Computed values

[PET-OMAD-S (machine-learned potential)] PtCoO₂ delafossite: atomic volume = 10 Å^3/atom
[r2SCAN] hexagonal BaMg₃AgIn [P6̄m2]: atomic volume = 27 Å^3/atom
[r2SCAN] hexagonal ScAu₂Al [P6₃/mmc]: atomic volume = 18 Å^3/atom
[r2SCAN] Sr2GeSi [P21/m]: atomic volume = 28 Å^3/atom
[HSE06] Sc3RhNi2 [P4/mmm]: atomic volume = 16 Å^3/atom
[r2SCAN] monoclinic CaPdAu₁₁ [C2/m]: atomic volume = 19 Å^3/atom
[r2SCAN] tetragonal ScMnPd₆ [P4/mmm]: atomic volume = 15 Å^3/atom
[vdW-DF3-opt2] tetragonal TaNbMoRh [P4mm]: atomic volume = 16 Å^3/atom
[SevenNet-l3i5+D3(BJ) (machine-learned potential)] monoclinic CdN₆ [C2], +1.2% uniaxial strain along [100]: atomic volume = 14 Å^3/atom
[r²SCAN+D3(BJ)] rhombohedral zirconium(IV) sulfide (ZrS₂) [R3̄m], -1.5% biaxial strain in the (0001) plane: atomic volume = 23 Å^3/atom
[r2SCAN] orthorhombic PaTa₂B₃O₁₂ [Fddd]: atomic volume = 10 Å^3/atom
[r²SCAN+U] tetragonal NaAg₂Cu₂Fe₅Se₁₀ [I4̄]: atomic volume = 24 Å^3/atom
[r²SCAN+U] orthorhombic KNaMnO₂ [Cccm]: atomic volume = 15 Å^3/atom
[SCAN] Ni3Al [Fm-3m]: atomic volume = 11 Å^3/atom
[r2SCAN] tetragonal Sc₄GeSe₃ [I4/mmm]: atomic volume = 21 Å^3/atom
[PBEsol] cubic Cs₂KAlH₆ [Fm3̄m]: atomic volume = 17 Å^3/atom
[PBEsol] tetragonal Cr₅Ge₃ [I4/mcm]: atomic volume = 12 Å^3/atom
[r2SCAN] trigonal GaSnSb [P3̄m1], +1.5% uniaxial strain along [1-100]: atomic volume = 32 Å^3/atom
[r²SCAN+SOC] rhombohedral CaC₆ [R3̄m]: atomic volume = 10 Å^3/atom
[LDA] rhombohedral In₂Al₃P₄Sb [R3m], +2% biaxial strain in the (11-20) plane: atomic volume = 24 Å^3/atom
[PET-OMAD-S (machine-learned potential)] orthorhombic Pb₅STe₂Se₂ [Imm2]: atomic volume = 30 Å^3/atom
[r2SCAN] rhombohedral zinc silicon diarsenide (ZnSiAs₂) [R3m], at 1.5 GPa: atomic volume = 21 Å^3/atom
[rVV10] triclinic C₁₂H₁₂P₂S₂ [P1̄], at 3 GPa: atomic volume = 10 Å^3/atom
[r2SCAN] tetragonal PtAl₄Ge [P4/mmm]: atomic volume = 18 Å^3/atom